Computed values

Formula & Symmetry & Theory & Result \\
\hline
ZrPtAg & I4mm & HSE06 hybrid DFT & C$_{13}$ 99.22 GPa; C$_{33}$ 235.9 GPa; C$_{44}$ 67.24 GPa; isotropic Poisson ratio (VRH) 0.319 \\
Sr$_{2}$MgSe$_{3}$ & P-3m1 & r2SCAN meta-GGA & C$_{13}$ 32.61 GPa; C$_{33}$ 90.39 GPa; C$_{44}$ 34.83 GPa; isotropic Poisson ratio (VRH) 0.263; longitudinal wave velocity of the polycrystalline aggregate 4.465 km/s; isotropic aggregate V$_{S}$ 2.533 km/s \\